Q: What does DFT (r2SCAN) give for PdSi6 (Pmm2)?
A: The total magnetic moment per formula unit is 0.00 μB.